## C₁₁H₁₀Cl₂N₂O₉ in P2₁2₁2, orthorhombic
r2SCAN+rVV10 results
conventional cell volume: 682.7 Å³
number of formula units Z: 2